a film of Pnnm In₄Se₃(010) on R3m CsGeI₃(112̄0) was studied in r2SCAN+rVV10, where its ideal work of separation (W_sep) equals 0.151 J/m^2, its shortest interfacial contact distance equals 3.39 Å and its interface dipole barrier equals 0.267 eV.

Within r2SCAN+rVV10, a film of R3̄m RbNdS₂(0001) on Fm3̄m BaF₂(111) is found to have an ideal work of separation (W_sep) of 0.265 J/m^2, a shortest interfacial contact distance of 2.93 Å and an interface dipole barrier of -0.699 eV.

Within r2SCAN+rVV10, a film of I4₁/a CaMoO₄(112) on P1̄ Ca₂V₂O₇(101) is found to have an ideal work of separation (W_sep) of 0.692 J/m^2, a shortest interfacial contact distance of 2.34 Å and an interface dipole barrier of 0.938 eV.

a film of Fm3̄m Al(100) on R3̄m CuInO₂(011̄2) was studied in r2SCAN+rVV10 (remark: this method failed a lab check: work of separation), where its ideal work of separation (W_sep) equals 1.62 J/m^2.

a film of Pm3̄n V₃Ge(100) on Ccce AuSn₄(010) was studied in r2SCAN+rVV10, where its ideal work of separation (W_sep) equals 2.43 J/m^2, its shortest interfacial contact distance equals 2.69 Å and its work function of V₃Ge minus that of AuSn₄ equals -0.70 eV.

CuAu(101)/ζ-Fe2N-type Mo₂C(110) was studied in r2SCAN+rVV10, where its separation work equals 3.23 J/m^2, its Wad (capped at 2γ_metal) equals 2.81 J/m^2, its θc equals 0 deg and its interfacial separation equals 1.83 Å.

Pm-3m LaAlO3(110) on P-4m2 CdZnTe2(100) [zincblende (110)], fit 3 was studied in r2SCAN+rVV10, where its ideal work of separation (W_sep) equals 0.508 J/m^2, its shortest interfacial contact distance equals 1.92 Å and its interface dipole barrier equals -0.565 eV.

F-43m ZnTe(111)B on Fm-3m Li2Se(111), fit 3 was studied in r2SCAN+rVV10, where its ideal work of separation (W_sep) equals 0.677 J/m^2, its shortest interfacial contact distance equals 2.34 Å and its interface dipole barrier equals 1.48 eV.

Within r2SCAN+rVV10, a film of Im3̄m Ta(110) on P3̄1m CdAs₂O₆(101̄2) (remark: this method failed a lab check: work of separation) is found to have an ideal work of separation (W_sep) of 4.80 J/m^2.

Within r2SCAN+rVV10, a film of Pm3̄m AuZn(111) on P6₃/mmc MoSe₂(0001) (remark: this method failed a lab check: work of separation) is found to have an ideal work of separation (W_sep) of 0.67 J/m^2.

a film of Ccce AuSn₄(001) on P6₃/mmc BN(0001) was studied in r2SCAN+rVV10 (remark: this method failed a lab check: work of separation), where its ideal work of separation (W_sep) equals 0.26 J/m^2.

a film of P6̄m2 WN(101̄2) on Cmc2₁ SrBi₂Ta₂O₉(100) was studied in r2SCAN+rVV10 (remark: this method failed a lab check: work of separation), where its ideal work of separation (W_sep) equals 3.80 J/m^2.

a film of Pnma MoO₃(100) on I4₁/amd TiO₂(112) was studied in r2SCAN+rVV10, where its ideal work of separation (W_sep) equals 0.523 J/m^2, its shortest interfacial contact distance equals 2.35 Å and its interface dipole barrier equals -1.07 eV.

Within r2SCAN+rVV10, a film of P6₃/mmc PdTe(101̄0) on F4̄3m BAs(110) (remark: this method failed a lab check: work of separation) is found to have an ideal work of separation (W_sep) of 1.21 J/m^2.

a film of P4₂/mmc PtS(100) on P6₃/mmc InSe(0001), coincidence cell 2 was studied in r2SCAN+rVV10, where its ideal work of separation (W_sep) equals 0.665 J/m^2, its shortest interfacial contact distance equals 2.42 Å and its interface dipole barrier equals 0.833 eV.

a film of P3̄1m BaSb₂O₆(101̄1) on Fm3̄m SnTe(110) was studied in r2SCAN+rVV10, where its ideal work of separation (W_sep) equals 0.479 J/m^2, its shortest interfacial contact distance equals 2.11 Å and its interface dipole barrier equals 0.126 eV.

Within r2SCAN+rVV10, Pm-3m ScRh3(110) on Im-3m W(110) is found to have an ideal work of separation (W_sep) of 5.36 J/m^2, a shortest interfacial contact distance of 2.44 Å and a work function of ScRh₃ minus that of W of -0.530 eV.

AgMg(110)/Al-terminated 211 MAX-type Ti₂AlN(0001) was studied in r2SCAN+rVV10, where its separation work equals 2.30 J/m^2, its Wad (capped at 2γ_metal) equals 2.18 J/m^2, its θc equals 0 deg and its interfacial separation equals 2.26 Å.

Within r2SCAN+rVV10, a film of Fm3̄m SrF₂(111) on Pnma Ca₂GeO₄(101) is found to have an ideal work of separation (W_sep) of 0.814 J/m^2, a shortest interfacial contact distance of 2.17 Å and an interface dipole barrier of 1.42 eV.

Within r2SCAN+rVV10, a film of Fm3̄m BaS(100) on Pnma BeAl₂O₄(010) is found to have an ideal work of separation (W_sep) of 1.28 J/m^2, a shortest interfacial contact distance of 2.26 Å and an interface dipole barrier of -1.11 eV.

Within r2SCAN+rVV10, a film of Pm3̄m NbIr₃(111) on R3̄m MgB₉N(0001) (remark: this method failed a lab check: work of separation) is found to have an ideal work of separation (W_sep) of 5.92 J/m^2.

P63/m Si3N4(10-10) on P21/c Ca3WO6(10-1) was studied in r2SCAN+rVV10, where its ideal work of separation (W_sep) equals 2.72 J/m^2, its shortest interfacial contact distance equals 1.65 Å and its interface dipole barrier equals 1.41 eV.

Im-3m Na(111) on I41/amd LuVO4(110) was studied in r2SCAN+rVV10 (remark: this method failed a lab check: work of separation), where its ideal work of separation (W_sep) equals 0.918 J/m^2.

a film of P3̄m1 MgAl₂C₂(0001) on P3̄m1 La₂O₃(0001) was studied in r2SCAN+rVV10, where its ideal work of separation (W_sep) equals 1.03 J/m^2, its shortest interfacial contact distance equals 1.86 Å and its interface dipole barrier equals 0.82 eV.